| compound | symmetry | system | theory | result |
|---|---|---|---|---|
| L12 PtNi$_3$ | - | (001) biaxial strain, ε = +1.5% | GGA-PBEsol | lowest optical phonon at the zone centre (negative if imaginary) 149.8 cm⁻¹ |
| Pt1 Rb2 Se2 | Immm | - | r2SCAN+rVV10 and r2SCAN | electron Frohlich coupling 1.92; electron polaron binding 29 meV; electron polaron mass 0.95 m_e; hole Frohlich coupling 2.68; hole polaron binding 41 meV; hole polaron mass 2.6 m_e |
| Cs2PdAt6 | Fm-3m | - | r2SCAN+rVV10 | electrons per atom (filled shells, Cs 5p) 6.0; band centre from the Fermi level (filled shells, Cs 5p) -7.89 eV; electrons per atom (filled shells, Pd 4d) 8.9; band centre from the Fermi level (filled shells, Pd 4d) -3.35 eV; electrons per atom (filled shells, At 6p) 5.3; band centre from the Fermi level (filled shells, At 6p) -1.71 eV |
| As1 Ge1 Pd3 | Pmc2$_1$ | - | r²SCAN | interband ε2 (0.5 eV) 68; interband ε2 (0.75 eV) 58; interband ε2 (1 eV) 39; interband ε2 (1.25 eV) 34; interband ε2 (1.5 eV) 23; interband ε2 (2 eV) 17 |